Computed values

| Formula | Space group | Theory | RI (long-wavelength limit) | ion-clamped dielectric constant | 589 nm refractive index | Long-wavelength birefringence | Refractive-index anisotropy at 589 nm | Abbe number |
|---|---|---|---|---|---|---|---|---|
| Ba₃F₈ | Cm | r²SCAN shifted to the HSE06 gap | 1.60 | 2.57 | 1.65 | 0.160 | 0.206 | 14 |